First-principles data

1. LiCu2TaS4 (lithium copper tantalum sulfide) (space group P-42m, tetragonal), temperature: 300: Boltzmann equation in PET-MAD, on a structure that the potential relaxed and DFT didn't coherence fraction κ_C/κ_L at 300 K (MLIP, BTE) 2.09 %, fractional four-phonon scattering rate Γ_4/Γ_tot of heat-carrying phonons at 300 K from the Boltzmann transport equation (BTE) using an ML interatomic potential 14.3 %, MFP below which phonons contribute 50% of κ_lat at 300 K (ML potential, BTE) 77.1 nm, lattice thermal conductivity κ_a at 300 K (Boltzmann transport, ML potential) 6.54 W/m-K, κ_lat along the b axis at 300 K from the phonon Boltzmann equation with a machine-learned potential 6.54 W/m-K, c-axis phonon thermal conductivity κ_ph at T = 300 K (Boltzmann transport equation, MLFF) 1.91 W/m-K
2. Mg2NbO2F3 (space group Pmn21), temperature: 300: Boltzmann equation in PET-MAD, on a structure that the potential relaxed and DFT didn't coherence fraction κ_C/κ_L at 300 K (MLIP, BTE) 2.83 %, fractional four-phonon scattering rate Γ_4/Γ_tot of heat-carrying phonons at 300 K from the Boltzmann transport equation (BTE) using an ML interatomic potential 5.4 %, MFP below which phonons contribute 50% of κ_lat at 300 K (ML potential, BTE) 23.9 nm, lattice thermal conductivity κ_a at 300 K (Boltzmann transport, ML potential) 21.57 W/m-K, κ_lat along the b axis at 300 K from the phonon Boltzmann equation with a machine-learned potential 2.60 W/m-K, c-axis phonon thermal conductivity κ_ph at T = 300 K (Boltzmann transport equation, MLFF) 10.13 W/m-K
3. FeNiSb6 (iron nickel antimonide) (space group Pn-3, cubic), temperature: 300, grain: 50: Boltzmann equation in PET-MAD, on a structure that the potential relaxed and DFT didn't coherence fraction κ_C/κ_L at 300 K (MLIP, BTE) 2.21 %, fractional four-phonon scattering rate Γ_4/Γ_tot of heat-carrying phonons at 300 K from the Boltzmann transport equation (BTE) using an ML interatomic potential 2.8 %, MFP below which phonons contribute 50% of κ_lat at 300 K (ML potential, BTE) 156.4 nm, lattice thermal conductivity κ_a at 300 K (Boltzmann transport, ML potential) 6.80 W/m-K, κ_lat along the b axis at 300 K from the phonon Boltzmann equation with a machine-learned potential 6.80 W/m-K, c-axis phonon thermal conductivity κ_ph at T = 300 K (Boltzmann transport equation, MLFF) 6.80 W/m-K [lab value: Fe0.5Ni0.5Sb3 (alloy, skutterudite, Im-3): thermal conductivity = 3 W/(m K) (lattice part, approximate)]